First-principles data

Calculations on NOTe2Y3 (space group Pnma, no. 62) with DFT (r2SCAN) yield an E_f of -2.34 eV atom⁻¹.
Calculations on a nanosheet of MoSe4Sn (space group Cm, no. 8) (1 layer) with r²SCAN+rVV10 yield an E_f of -0.22 eV atom⁻¹.